Simulation summary

r²SCAN+rVV10 predicts that Sc₂Te (C2/m) has a magnetic moment of 0.00 μB per formula unit.